Simulation summary

orthorhombic Sc2TeS2 (No. 71), Te_i
functional: DD-RSH-CAM
remark: further charges may be stable
ε(4+/0) − E_v: 0.12 eV
E_c − ε(4+/0): 1.65 eV

monoclinic ZrO2 (No. 14), N_O, at (0.43, 0.17, 0.66) on a 4e lattice site
functional: HSE06
remark: further charges may be stable
ε(3+/+) − E_v: 1.69 eV
E_c − ε(3+/+): 3.57 eV
ε(+/0) − E_v: 1.98 eV
E_c − ε(+/0): 3.28 eV
ε(0/-) − E_v: 2.06 eV
E_c − ε(0/-): 3.20 eV

BaBPO5 (P3221), Be on B's site
functional: r2SCAN with HSE06 band edges
remark: further charges may be stable
ε(0/-) − E_v: 1.74 eV
E_c − ε(0/-): 5.79 eV

zinc-blende SiC, (O_C–P_Si) defect complex
functional: r2SCAN
ε(3+/2+) − E_v: -0.05 eV
ε(2+/+) − E_v: 0.70 eV

monoclinic strontium scandium fluoride SrSc2F8 (No. 12), Tm_Sr
functional: r2SCAN with HSE06 band edges
remark: further charges may be stable; 4f levels left out
ε(+/0) − E_v: 7.25 eV
E_c − ε(+/0): 0.86 eV

monoclinic Zr(PO4)F (No. 15), S_F
functional: DD-RSH-CAM
remark: further charges may be stable
ε(0/-) − E_v: 4.47 eV
E_c − ε(0/-): 4.21 eV

baddeleyite-type HfO2, (La_Hf–Si_Hf) defect complex
functional: HSE06
remark: some electrons of La_Hf–Si_Hf(-3) may be the host's own
ε(-/3-) − E_v: 5.24 eV
E_c − ε(-/3-): 0.45 eV

beta-Ga2O3, (N_O–v_Ga) defect complex
functional: HSE06
remark: N_O–v_Ga can rearrange into a lower defect
ε(4+/3+) − E_v: 1.73 eV
E_c − ε(4+/3+): 2.45 eV

non-crystalline O0.6364La0.1818Si0.1818, O_i, arithmetic mean over sites
functional: r2SCAN
remark: the same calculation in HSE06 failed its lab check; a learned potential made the glass
ε(0/-) − E_v: 1.66 eV
ε(-/2-) − E_v: 0.97 eV
ε(0/2-) − E_v: 1.31 eV

InAl3P4 (P-43m), Mg on In's site
functional: DD-RSH-CAM
ε(0/-) − E_v: 0.25 eV
E_c − ε(0/-): 2.31 eV

non-crystalline O0.6667Ti0.3333, Ru_Ti, arithmetic mean over sites
functional: HSE06
remark: this method failed its lab check; a learned potential made the glass
ε(2+/+) − E_v: 1.26 eV
E_c − ε(2+/+): 2.98 eV
ε(+/0) − E_v: 2.05 eV
E_c − ε(+/0): 2.19 eV
ε(0/-) − E_v: 2.75 eV
E_c − ε(0/-): 1.49 eV

orthorhombic calcium indium arsenide Ca3In2As4 (No. 58), v_In
functional: r2SCAN+rVV10 with HSE06 band edges
remark: further charges may be stable
ε(+/-) − E_v: 0.23 eV
E_c − ε(+/-): 0.65 eV
ε(2-/3-) − E_v: 0.60 eV
E_c − ε(2-/3-): 0.27 eV

non-crystalline O0.6Sc0.4, Yb_Sc, arithmetic mean over sites
functional: HSE06
remark: this method failed its lab check; a learned potential made the glass; the carrier often lies away from the defect
ε(+/0) − E_v: 0.75 eV
E_c − ε(+/0): 4.73 eV

orthorhombic Tm3B5O12 (No. 53), F_O, site multiplicity 4, Wyckoff letter h, frac. coords 0 0.24 0.93
functional: HSE06
remark: 4f levels left out
ε(+/-) − E_v: 5.88 eV
E_c − ε(+/-): 1.29 eV

chalcopyrite InGaP2 (I-42d), Si on Ga's site
functional: r2SCAN with HSE06 band edges
ε(+/0) − E_v: 1.95 eV
E_c − ε(+/0): 0.01 eV

orthorhombic BaLaAuTeSe2 (No. 63), Zr_La
functional: HSE06
remark: further charges may be stable
ε(+/0) − E_v: 1.20 eV
E_c − ε(+/0): 0.56 eV

monoclinic calcium indium fluoride CaInF5 (No. 15), H_i
functional: r2SCAN with HSE06 band edges
ε(+/0) − E_v: 5.08 eV
E_c − ε(+/0): 2.29 eV

MgCd3Se4 (P-43m), interstitial Se
functional: r2SCAN+rVV10 with HSE06 band edges
ε(2+/+) − E_v: 0.04 eV
E_c − ε(2+/+): 2.00 eV
ε(+/0) − E_v: 0.42 eV
E_c − ε(+/0): 1.62 eV

tetragonal lithium scandium oxide LiScO2 (No. 141), Cl_O
functional: r2SCAN with HSE06 band edges
remark: further charges may be stable
ε(+/0) − E_v: 5.21 eV
E_c − ε(+/0): 0.55 eV

tetragonal AgIn2AsS2 (No. 119), v_Ag
functional: r2SCAN+rVV10 with HSE06 band edges
ε(0/-) − E_v: 0.06 eV
E_c − ε(0/-): 0.74 eV

monoclinic strontium gallium oxide SrGa2O4 (No. 14), Ga_i
functional: HSE06
ε(3+/+) − E_v: 2.96 eV
E_c − ε(3+/+): 1.61 eV

tetragonal copper sulfide Cu2S (No. 96), O_S
functional: r2SCAN with HSE06 band edges
ε(0/2-) − E_v: 1.61 eV
E_c − ε(0/2-): 0.13 eV

hexagonal Tb3WO6(BO3) (No. 173), O_i
functional: r2SCAN with HSE06 band edges
remark: 4f levels left out
ε(2+/+) − E_v: 0.63 eV
E_c − ε(2+/+): 4.23 eV
ε(+/0) − E_v: 1.13 eV
E_c − ε(+/0): 3.73 eV
ε(0/2-) − E_v: 2.92 eV
E_c − ε(0/2-): 1.94 eV

tetragonal silver cadmium oxide Ag2CdO4 (No. 88), Ag_Cd
functional: HSE06
ε(+/0) − E_v: 0.61 eV
E_c − ε(+/0): 1.54 eV
ε(0/-) − E_v: 1.81 eV
E_c − ε(0/-): 0.34 eV

Ba2GaNbO6 (Fm-3m), V on Nb's site
functional: r2SCAN with HSE06 band edges
remark: further charges may be stable
ε(-/2-) − E_v: 3.53 eV
E_c − ε(-/2-): 1.28 eV
ε(2-/3-) − E_v: 4.53 eV
E_c − ε(2-/3-): 0.28 eV

monoclinic cesium gallium selenide CsGaSe3 (No. 14), Sb_Se, at (0.05, 0.68, 0.86) on a 4e lattice site
functional: r2SCAN+rVV10 with HSE06 band edges
remark: further charges may be stable
ε(+/-) − E_v: 0.88 eV
E_c − ε(+/-): 1.85 eV

ZnIn2Se2S2 (P1), In on Zn's site
functional: r2SCAN+rVV10 with HSE06 band edges
ε(+/0) − E_v: 2.15 eV
E_c − ε(+/0): 0.03 eV

bismite (Bi2O3), Pb_Bi, at (0.02, 0.18, 0.36) on a 4e lattice site
functional: HSE06
ε(+/-) − E_v: 0.92 eV
E_c − ε(+/-): 2.45 eV

CaO2 (C2/c), C on O's site
functional: r2SCAN with HSE06 band edges
remark: further charges may be stable
ε(2+/0) − E_v: 1.59 eV
E_c − ε(2+/0): 3.72 eV

hexagonal calcium phosphide CaP (No. 189), H_i
functional: r2SCAN with HSE06 band edges
remark: further charges may be stable
ε(+/-) − E_v: 0.10 eV
E_c − ε(+/-): 0.90 eV

orthorhombic La4SiO8 (No. 62), La_i
functional: HSE06
ε(4+/3+) − E_v: 0.03 eV
E_c − ε(4+/3+): 5.67 eV
ε(3+/2+) − E_v: 4.01 eV
E_c − ε(3+/2+): 1.69 eV

Sr2Bi2O2S3 (C2/m), La on Sr's site
functional: HSE06
ε(+/-) − E_v: 1.84 eV
E_c − ε(+/-): 0.23 eV